First-principles data

Task: estimate the MACE-MPA-0 (machine-learned potential) result for Sc2HfIr2 in P-3m1.
Answer: ΔEf -0.87 eV/atom

Q: What does r2SCAN+rVV10 give for C26H30N8O6S2 in No. 2?
A: The ΔEf is -0.24 eV/atom.

Task: estimate the r²SCAN result for SrGaSiH in No. 156.
Answer: ΔEf -0.51 eV/atom

Task: estimate the r2SCAN+rVV10 result for Nb2PdNiZn2In2 in P-4m2.
Answer: ΔEf -0.05 eV/atom

Q: What does r²SCAN give for chromium manganese iron nitride (CrMnFe2N) in No. 123?
A: The ΔEf is -0.14 eV/atom.

Q: What does r²SCAN give for intermetallic ScRu4Sn3 in No. 139?
A: The ΔEf is -0.38 eV/atom.

Q: What does r²SCAN give for calcium palladium phosphide (CaPd4P2) in No. 65?
A: The ΔEf is -0.79 eV/atom.

Q: What does r²SCAN give for ScPo in R-3m?
A: The ΔEf is -0.94 eV/atom.

Q: What does r²SCAN give for intermetallic CoNiFe2 in No. 44 (remark: doubtful: it includes the strain energy of another functional's geometry)?
A: The ΔEf is 0.07 eV/atom.

Q: What does PBEsol give for RaSrCaFeSe6 in No. 216?
A: The ΔEf is -1.03 eV/atom.

Task: estimate the SevenNet-l3i5 (machine-learned potential) result for ordered Hg0.5Zn0.5GeBi2 in No. 82.
Answer: ΔEf 0.15 eV/atom

Task: estimate the HSE06 result for zirconium titanium niobium germanide (Zr4TiNb3Ge4) in No. 121.
Answer: ΔEf -0.82 eV/atom